First-principles data

| crystal | space group | theory | result |
|---|---|---|---|
| Fe3Cu | P63/mmc | DFT-LDA | unit-cell volume (Z = 2) 81.85 Å³ |
| InGa4P3As2 | R3m | GFN1-xTB (tight binding) | unit cell volume (hexagonal axes, 30 atoms) 702.6 Å³ |
| ScClI2 | C2/m | r2SCAN+rVV10 | volume of the conventional unit cell (16 atoms) 569.4 Å³ |
| W3Mo3Al2 | P-4m2 | SOGGA | cell volume 121.0 Å³; number of formula units Z 1 |
| Zr2Zn | I4/mmm | DFT (PBEsol) | unit-cell volume (Z = 2) 118.3 Å³; volume per atom 19.71 Å³ |
| La2Ir3Si | R-3m | DFT (r2SCAN) | cell volume V (hexagonal axes) 336.6 Å³; number of atoms in the cell 18 |
| ScHBr2 | Immm | DFT (r2SCAN) | unit cell volume (Z = 2) 199.9 Å³ |
| γ-TiCu | P4/nmm | MACE-MPA-0 (machine-learned potential) | cell volume V (4 atoms) 57.64 Å³ |
| Ca4GeSeS4 | I4 | DFT (r2SCAN) | cell volume (Z = 2) 465.8 Å³; volume per atom 23.29 Å³ |
| Co3PtGe4 | C2/m | HSE12s | conventional cell volume (16 atoms) 217.7 Å³ |
| Sc2Se | C2/m | DFT (r2SCAN) | cell volume 249.1 Å³; number of atoms in the cell 12 |
| Pt5InSi | P4/mmm | DFT (r2SCAN) | unit cell volume (Z = 1) 112.1 Å³ |